Computed values

BiSbSTe<sub>2</sub> (space group C2/m, No. 12) by MACE-MPA-0+D3(BJ) (machine-learned potential) -> volume of the conventional unit cell 602.8 Å³, number of formula units Z 4
Sb<sub>2</sub>Te<sub>3</sub> (space group P-3m1, No. 164) by r2SCAN+D3(BJ) -> cell volume (Z = 1) 166.6 Å³, volume per atom 33.33 Å³
cubic SrTiO3 (space group Pm-3m) by r²SCAN -> cell volume 59.98 Å³, number of formula units Z 1
TaPt2 (space group Pnma) by GGA-PBEsol -> unit cell volume 187.7 Å³, number of formula units Z 4
Ti<sub>4</sub>Os<sub>5</sub>Ge (space group P4/m, No. 83) by r²SCAN -> unit cell volume 144.3 Å³, number of formula units Z 1
TaIrSn (space group F-43m, No. 216) by r²SCAN -> cell volume (Z = 4) 237.6 Å³
Li<sub>9</sub>NS<sub>3</sub> (space group Pm-3m, No. 221) by r²SCAN -> cell volume V (13 atoms) 165.0 Å³
KDP-type NH<sub>6</sub>AsO<sub>4</sub> by RPBE -> unit cell volume (48 atoms) 512.2 Å³, volume per atom 10.67 Å³
LaSeF (space group P-6m2, No. 187) by r²SCAN -> unit cell volume 64.02 Å³, number of atoms in the cell 3
VW (space group Pm-3m, No. 221) by PET-OMAD-S (machine-learned potential) -> cell volume V 28.43 Å³, number of formula units Z 1
Na<sub>5</sub>ErMo<sub>4</sub>O<sub>16</sub> (space group I4<sub>1</sub>/a, No. 88) by r²SCAN -> unit cell volume (Z = 4) 1452 Å³
MnOs (space group Pnma, No. 62) by GGA-PBE -> volume of the unit cell (8 atoms) 101.2 Å³, volume per atom 12.65 Å³
Rh2CoNiAl4 (space group R-3m) by PET-OMat-S (machine-learned potential) -> unit cell volume (hexagonal axes) 306.7 Å³, number of atoms in the cell 24, volume per atom 12.78 Å³
VO2(OH)·H2O (space group Pc) by r2SCAN+D4 -> unit-cell volume (16 atoms) 131.0 Å³
In<sub>3</sub>Sn<sub>4</sub>P<sub>3</sub>S<sub>4</sub> (space group P1, No. 1) by r²SCAN -> cell volume 716.0 Å³, number of atoms in the cell 28
La<sub>2</sub>PtSe (space group R-3m, No. 166) by SOGGA -> cell volume (hexagonal axes) 324.0 Å³, number of atoms in the cell 12
TiNbRu4Al2 (space group Pmm2) by PET-OMat-S (machine-learned potential) -> unit cell volume 118.9 Å³, number of formula units Z 1
FeO(OH) (space group Cm, No. 8) by r2SCAN+U+rVV10 -> volume of the conventional unit cell 482.4 Å³, number of atoms in the cell 48
HfSi<sub>3</sub>C<sub>2</sub>Ge<sub>2</sub> (space group Pm, No. 6) by SevenNet-l3i5 (machine-learned potential) -> conventional cell volume 131.0 Å³, number of formula units Z 1, volume per atom 16.37 Å³
Hf<sub>3</sub>Co<sub>2</sub>Si<sub>3</sub> (space group Cmcm, No. 63) by PET-MAD-S 1.6 (machine-learned potential) -> volume of the unit cell 477.9 Å³, number of formula units Z 4, volume per atom 14.93 Å³
Y<sub>2</sub>NiIr<sub>4</sub>Ga<sub>3</sub> (space group P-4m2, No. 115) by r²SCAN -> volume of the unit cell (Z = 1) 174.0 Å³
Al<sub>3</sub>AsPSb (space group C222<sub>1</sub>, No. 20) by GGA-PBEsol -> unit cell volume (24 atoms) 575.9 Å³, volume per atom 24.00 Å³
ZrNi6Si6 (space group P6/mmm) by BLYP -> volume of the unit cell 170.9 Å³, number of atoms in the cell 13
Ba<sub>4</sub>Te<sub>3</sub>O (space group Pm-3m, No. 221) by r²SCAN -> cell volume 319.1 Å³, number of atoms in the cell 8, volume per atom 39.89 Å³
ordered Mg<sub>0.5</sub>Zn<sub>0.5</sub>O (space group P3m1, No. 156) by GGA-PBEsol -> conventional cell volume (4 atoms) 47.42 Å³, volume per atom 11.86 Å³
Ba<sub>2</sub>ZnAmO<sub>6</sub> (space group Fm-3m, No. 225) by r²SCAN -> volume of the unit cell 580.8 Å³, number of atoms in the cell 40, volume per atom 14.52 Å³
YNi<sub>6</sub>Si<sub>6</sub> (space group P-4b2, No. 117) by r²SCAN -> conventional cell volume 653.1 Å³, number of atoms in the cell 52
KSbBr<sub>4</sub> (space group P2/c, No. 13) by r2SCAN+rVV10 -> unit cell volume (12 atoms) 409.2 Å³
AlW<sub>2</sub>Mo<sub>3</sub> (space group Pm, No. 6) by SevenNet-0 (machine-learned potential) -> conventional cell volume 95.39 Å³, number of formula units Z 1
RbKPdTe<sub>2</sub> (space group Pmmn, No. 59) by r2SCAN+rVV10 -> volume of the conventional unit cell (10 atoms) 332.2 Å³
ordered In<sub>0.5</sub>Ga<sub>0.5</sub>N (space group R3m, No. 160) by r²SCAN -> unit cell volume (hexagonal axes, 24 atoms) 322.9 Å³
TaTiW<sub>2</sub> (space group Fm-3m, No. 225) by DFT-LDA -> cell volume 249.7 Å³, number of formula units Z 4, volume per atom 15.61 Å³